DFT results

Ba5Cd2FSb5 in Cmcm, No. 63 by r2SCAN+rVV10 => DOS at E_F 0.045 per eV per atom
(100) Cl5Cs2Dy surface in Pnma, No. 62, terminated by 2 Cl over Cs, Cl, Dy and Cs by r2SCAN+rVV10 => γ_surf 0.22 J/m²
In2MgSrZn2 in P-3m1, No. 164 by r2SCAN+rVV10 => ΔE_f -0.29 eV/atom
SnHPO3 in Cc by r2SCAN+rVV10 => in-plane m_e* 1.4 m_0, electron DOS effective mass 5.1 m_0, 300 K effective density of conduction-band states N_C 2.9e+20 cm^-3, energy offset of the second conduction band from the first 0.00 eV, m_h 1.3 m_0, in-plane hole effective mass 2.4 m_0
Bi2GeSr5 in Pnma, No. 62 by r2SCAN+rVV10 shifted to the HSE06 gap => zero-frequency electronic refractive index 3.42, ion-clamped dielectric constant 11.7, refractive index at 589 nm 3.85, static electronic birefringence 0.120, optical birefringence at 589 nm 0.163, absorption threshold for vertical transitions at α = 1 μm⁻¹ 0.87 eV
MgSc6Sn in P4/mmm, No. 123 by DFT (r2SCAN) => spin contribution to the total magnetic moment with SOC 4.27 μB per formula unit
Ni3Au2Sn2 in R-3m by DFT (r2SCAN) => average Bader charge of Ni -0.12 e, average Bader charge of Au -0.41 e, average Bader charge of Sn 0.59 e
CuInSe3U in Cmcm, No. 63 by r2SCAN+rVV10 => U-projected spin moment magnitude from a calculation with spin-orbit coupling 1.87 Bohr magnetons
K2NbO4Rb in I-42m, No. 121 by DFT (LDA) (remark: doubtful: it includes the strain energy of another functional's geometry) => ΔE_f -2.36 eV/atom
CoNi2 in I4/mmm, No. 139, +0.5% biaxial strain in the (001) plane by DFT (PBEsol) => lowest optical phonon frequency at Γ (imaginary shown as negative) 193.2 cm-1
Rb3CeSc2S6 in C2/m by r2SCAN+rVV10 shifted to the HSE06 gap => theoretical absorption onset relative to the band gap 0.07 eV, absorption threshold for vertical transitions at α = 10 μm⁻¹ 5.24 eV, α_direct at λ = 589 nm 0.00 per μm, theoretical maximum power conversion efficiency of a 0.5 μm thick solar cell from direct absorption 6.5 %
BaNiO8P2 in P-3, No. 147, at 600 K by r2SCAN+U => phonon thermal conductivity 2.6 W/m-K, phonon thermal conductivity of the isotopically pure crystal 2.6 W/m-K, lattice thermal conductivity κ_L for 100 nm grains 2.2 W/m-K, thermal diffusivity due to phonons 0.89 mm²/s, isochoric heat capacity Cv 2.93 MJ/(m³ K), heat-capacity-weighted mean anharmonic linewidth relative to frequency (%) 4.1
Bi2Fe in I4/mcm, No. 140 by DFT (r2SCAN) (remark: metallic, and in good metals electrons carry most of the heat) => K/G 3.50, v_l 2.90 km/s, speed of sound (transverse waves) 1.32 km/s, Debye sound velocity v_D 1.49 km/s, T_D 154 K, minimum lattice thermal conductivity κ_min 0.37 W/m-K
CuSe3TlZr in Cmcm, No. 63 by DFT (r2SCAN) => average Bader charge of Tl 0.64 e, average Bader charge of Cu 0.33 e, average Bader charge of Zr 2.01 e, average Bader charge of Se -1.00 e
YAgZnGa2 in I-4m2 by DFT (r2SCAN) => elastic shear modulus 42.0 GPa, tensile modulus 109 GPa, lateral contraction ratio ν 0.30, crystallographic density D_x 7.11 g/cm^3, bulk modulus (K) 88.8 GPa, A^U 0.23
Cu3S2 in P-421m, No. 113, Cu 2p core level, reference: copper, in space group 225 by DFT (r2SCAN) => E_B referred to the Fermi level 932.25 eV, binding energy shift ΔE_B -0.45 eV, initial-state BE shift -0.47 eV, screening contribution to the core-level shift 0.02 eV
CsHNaP in P3m1, No. 156, magnesium-on-sodium substitution, 1 in 9 by DFT (PBEsol) (remark: doubtful: the result may have an error that comes from the set-up or the analysis) => largest single-site spin moment (m_max) 0.093 Bohr magnetons
H6IrKPb in P3m1, No. 156 by hybrid DFT (HSE06) => ΔE_f -0.20 eV/atom
ordered LiCl0.5Br0.5 in I-42d, No. 122, sulfur-on-chlorine substitution, 1 in 8 by DFT (PBEsol) => net magnetic moment of the simulation cell (spin only) 1 Bohr magnetons, largest single-site spin moment (m_max) 0.404 Bohr magnetons
O4YbZn3 in Cmmm, No. 65 by DFT (r2SCAN) => DOS at the Fermi level (SOC included) 0.64 per eV per atom
CoIr5 in Cmmm, No. 65 by DFT (r2SCAN) => ΔE_f 0.01 eV/atom
Na3LuO3 in Pm-3m by DFT (PBEsol) => reciprocal of the direction-averaged inverse hole effective mass 0.652 m_0, isotropic shear modulus μ (Hill approximation) 62.36 GPa, Hill-averaged Young's modulus 152.9 GPa, elastic tensor component C11 200.6 GPa, elastic tensor component C12 39.04 GPa
Bi2Se2Te in R3m, No. 160 by r2SCAN+rVV10 => vibrational contribution to the free energy at 50 K 16 meV/atom, vibrational contribution to the free energy at 100 K 7 meV/atom, vibrational contribution to the free energy at 200 K -25 meV/atom, vibrational contribution to the free energy at 298 K -68 meV/atom, vibrational contribution to the free energy at 600 K -247 meV/atom, vibrational contribution to the free energy at 1000 K -545 meV/atom
MoNi2Rh6 in C2/m, No. 12 by hybrid DFT (HSE06) => theoretical bandgap energy 0.00 eV